Simulation summary

When Be2Ge3O8 (P21/c) is calculated with r2SCAN, the unit cell volume (26 atoms) is 230.6 Å³.

We ran r2SCAN+SOC on Al2AuTi (P4/mmm) and found that its unit cell volume is 62.61 Å³ and its number of atoms in the cell is 4.